Calculated properties

NiRh₂Zn (space group P4/mmm) | r²SCAN | net moment: 0.00 μB/formula unit
As₄CdHgSi₂ (space group I-4) | HSE | net magnetic moment: 0.00 μB/formula unit
Li₂MnN₂O₈ (space group P4bm) | PBE+U (remark: another spin order may be lower) | magnetic moment: 3.00 μB per formula unit
CrCsF₆Pb (space group Imma) | r²SCAN+U | net magnetic moment per f.u.: 0.00 Bohr magnetons
Co₂Sc₂Zr (space group C2/c) | r²SCAN | total magnetic moment: 0.00 μB per formula unit
CoPtNi4 (space group Pm) | GGA-PBEsol (remark: another spin order may be lower) | net moment: 4.58 μB/formula unit
CoH₆Ti (space group F-43m) | r²SCAN | total magnetic moment: 0.00 μB per formula unit
Ba₄Nb₂O₉ (space group P-3m1) | r²SCAN | net magnetic moment: 0.00 μB per formula unit
FeH₃Hf (space group Cmcm) | r²SCAN | magnetic moment: 0.00 μB per formula unit
CoFe₄Ga₂ (space group R-3m) | GGA-PBEsol | total spin moment: 8.61 μB per formula unit
C₃SeTi₄ (space group R-3m) | r²SCAN | magnetic moment: 0.00 μB per formula unit
Cl₆CsGeV (space group P312) | r²SCAN+U+rVV10 | net magnetic moment per f.u.: 2.00 Bohr magnetons